Task: estimate the HSE06+D3 result for ScSbS3 (space group P21/m).
Answer: volume per atom 22.0 Å^3/atom

Q: What does DFT-r2SCAN give for Hf1 N1 Sc1 (space group #156)?
A: The volume-normalized absorption cross section of a small nanosphere in water (400–700 nm) is 20 μm²/μm³ and the volume-normalized absorption cross section of a small nanosphere in water (700–1350 nm) is 8.2 μm²/μm³.

Q: What does r²SCAN+rVV10 and r²SCAN give for Ga2 Mg1 Te4 (space group #121)?
A: The α_e is 0.259, the electron polaron binding energy is 7.0 meV, the electron polaron mass is 0.15 mₑ, the valence-band Fröhlich constant is 0.540 and the polaron binding energy for holes is 15 meV.

Task: estimate the r²SCAN shifted to the HSE06 gap result for Ag2ZnSiS4 (space group Pmn21).
Answer: index of refraction for a-polarized light (589 nm) 2.43, refractive index n along [010] at λ = 589 nm 2.51 and index of refraction for c-polarized light (589 nm) 2.52

Q: What does HSE06 with spin–orbit coupling give for S1 Sb2 Te2 (space group #166)?
A: The S (undoped, 300 K) is -64 uV/K, the S (undoped, 600 K) is -45 uV/K and the S (undoped, 900 K) is -23 uV/K.

Q: What does DFT-r2SCAN give for a (230) slab of Al1 Ga1 Ge1 N4 Zn1 (space group #7)?
A: The surface energy is 2.00 J/m^2.

Q: What does DFT-r2SCAN give for a configurationally random alloy of Hf5Ge0.75Sn2.25 (space group #193)?
A: The E_f is -0.49 eV/atom.

Task: estimate the DFT-r2SCAN result for Au4 Si1 Sr1 (space group #63).
Answer: density of states at the Fermi level with spin-orbit coupling 0.30 per eV per atom